Simulation summary

Co8Ge in I4/mmm by r²SCAN -> bandwidth of hyperbolic dispersion 0.00 eV, average interband dielectric loss factor ε″ over the 800–2500 nm band 51
AuBiTe in P213 by r2SCAN+D3(BJ)-ATM+SOC -> near-Fermi-level density of states (DOS, window half-width ≈ 0.4 eV) 0.396 states/eV per atom
tetragonal YNiRu2C in P4/mmm, No. 123 by r²SCAN -> cell volume per atom 13.6 A^3/atom
orthorhombic Cs2MgInSb2 in Ibam, No. 72 by r2SCAN+rVV10 -> average Bader charge of Cs 0.68 e, average Bader charge of Mg 1.49 e, average Bader charge of In 0.25 e, average Bader charge of Sb -1.55 e